First-principles data

## 3C-SiC in F-43m, carriers: electrons
a thermal average over PBEsol's bands (fitted to HSE06's) results
n-type conductivity effective mass from HSE06 bands: 0.291 m₀

## SrBiMn₂O₆ in I4mm, no. 107
r²SCAN+rVV10 results
plasma frequency anisotropy ωp,mid/ωp,max along the principal axes: 0.92
fraction of incident solar radiation absorbed by a flat surface: 72 %
visible light transmission (VLT) at 10 nm film thickness: 81 %
LSPR quality factor −ε′/ε″ (λ = 633 nm): 0.00
633 nm reflectivity: 19 %
polarization-dependent reflectance difference (633 nm): 5 points

## CaZnSi₃O₈ in P-1, no. 2, n-type carriers
HSE06 with spin–orbit coupling results
maximum S²σ/τ at room temperature: 2.9 ×10¹⁰ W/(m K² s)
maximum S²σ/τ at 600 K: 8.1 ×10¹⁰ W/(m K² s)
maximum S²σ/τ at 900 K: 15 ×10¹⁰ W/(m K² s)

## BaP₄Te₂ in Pnma, no. 62, S-for-P substitution, site 4c at 0.1 0.25 0.67
r²SCAN+rVV10 with HSE06 band edges results
remark: further charges may be stable
luminescence band width at room temperature for capture of a hole by the defect with charge -1: 0.31 eV

## PbCdNiO₄ in Imma, no. 74
r²SCAN+U results
energy above the convex hull: 3 meV/atom
ρ_calc: 7.90 g/cm³
DFT+SOC formation energy: -1.180 eV per atom

## C₁₀H₇F₂MnO₂ in P-1, no. 2
r²SCAN+rVV10 results
second-order elastic constant C24: 1.1 GPa
second-order elastic constant C25: -0.6 GPa
second-order elastic constant C26: -2.6 GPa
second-order elastic constant C34: 1.7 GPa
second-order elastic constant C35: -2.2 GPa
second-order elastic constant C36: 1.3 GPa

## HgVBr₃ in P-1, no. 2
r²SCAN+U+rVV10 results
number of electrons in occupied 5d states per Hg atom: 10
Hg 5d-band center vs. EF (occupied states): -4.93 eV
number of electrons in occupied 3d states per V atom: 3.5
V 3d-band center vs. EF (occupied states): -2.83 eV
number of electrons in occupied 4p states per Br atom: 5.4
Br 4p-band center vs. EF (occupied states): -3.51 eV

## VN (100) [Fm-3m] with a Ti₅Te₄ (110) [I4/m] overlayer
r²SCAN+rVV10 results
W_sep: 1.15 J m-2
minimum interfacial distance: 2.02 Å
Φ(Ti₅Te₄) − Φ(VN): -0.05 eV

## BaSr₃S₄ in P4/mmm, no. 123, at 600 K
r²SCAN+rVV10 results
lattice thermal conductivity along the a axis within a single 100 nm grain: 2.4 W m-1 K-1
lattice contribution to the thermal conductivity along b within one grain of size 100 nm: 2.4 W m-1 K-1
c-axis lattice thermal conductivity of a single 100 nm grain: 1.6 W m-1 K-1

## Cd2(AsO4)F in C2/c
DFT-r2SCAN results
second-order elastic constant C11: 132 GPa
second-order elastic constant C12: 73.1 GPa
second-order elastic constant C13: 76.0 GPa
second-order elastic constant C22: 159 GPa
second-order elastic constant C23: 63.1 GPa
second-order elastic constant C33: 130 GPa

## FeCo₄Cu₃ in Pmmm, no. 47, +3% biaxial strain in the (100) plane
r²SCAN-L results
density of electronic states g(E) within roughly 0.2 eV on either side of the Fermi level: 0.735 states/eV per atom
spin polarization near the Fermi level: -61.62 %
maximum local spin moment: 2.735 μ_B

## In2Al2N3Sb in Cm
DFT-r2SCAN results
average N-site bond length (4 nearest neighbors): 2.094 Å

## MnRhP in P-62m, no. 189
DFT-r2SCAN results
mean atoms-in-molecules (AIM) charge on Mn: 0.99 e
mean atoms-in-molecules (AIM) charge on Rh: -0.37 e
mean atoms-in-molecules (AIM) charge on P: -0.61 e

## SrGeIrO₆ in P-31c, no. 163, at 600 K
DFT-r2SCAN results
median group velocity of heat-carrying phonons along the direction of highest thermal conductivity: 2.2 km/s
median phonon lifetime (heat-carrying modes, κ_max direction): 5.1 ps

## NaCaP₃O₉ in P-1, no. 2
DFT-r2SCAN results
remark: without LO-TO splitting
highest-frequency Γ mode without LO–TO splitting: 1291 cm⁻¹

## Hg4BeSe5 in I-4
r²SCAN+rVV10 results
conduction-band effective mass: 0.03 m₀

## TiV2C3 in P21/m, spin-orbit: if heavy
r²SCAN with the coupling to phonons results
Sommerfeld constant from r2SCAN with any spin-orbit coupling correction included: 9.43 mJ/(mol K²)

## La₄Cu₃Au in Pmm2, no. 25
DFT-r2SCAN results
number of electrons in occupied 5d states per Au atom: 9.5
Au 5d-band center vs. EF (occupied states): -5.23 eV

## SrLa₃Mn₃CrO₁₂ in R3, no. 146, at 600 K
r²SCAN+U results
median mean free path of heat-carrying phonons: 0.86 nm
median group velocity of heat-carrying phonons: 2.2 km/s
median relaxation time τ of the heat carriers: 0.40 ps

## CuNi₂(PO₄)₂ in P2₁/c, no. 14
DFT-HSE06 results
highest Ni on-site moment magnitude within atom-centered spheres: 1.72 μ_B
highest Cu on-site moment magnitude within atom-centered spheres: 0.77 μ_B

## Cs₂LiVCl₆ in P-3m1, no. 164
r²SCAN+U+rVV10 results
Cl-site Vzz: 8.53 ×10²¹ V/m²
chlorine electric field gradient (EFG) asymmetry parameter: 0.46
unsigned quadrupole coupling constant (QCC) of Cl: 16.9 MHz
highest zero-field quadrupole resonance frequency of the Cl nuclei: 8.72 MHz

## Cs2MoSe4 in Pnma
r²SCAN+rVV10 results
energy above the convex hull: 0.0 meV/atom
cohesive energy: 3.66 eV per atom
ρ_calc: 4.49 g/cm³

## orthorhombic Ca₂Ge
HSE06+D3 results
computed bandgap energy: 0.58 eV

## CsIn₃O₅ in Pnma, no. 62
DFT-r2SCAN results
number of electrons in occupied 5p states per Cs atom: 5.9
barycentre of the filled part of the Cs 5p band referenced to the valence band edge Ev: -6.96 eV
number of electrons in occupied 5s states per In atom: 0.6
barycentre of the filled part of the In 5s band referenced to the valence band edge Ev: -4.35 eV
number of electrons in occupied 5p states per In atom: 0.7
barycentre of the filled part of the In 5p band referenced to the valence band edge Ev: -2.69 eV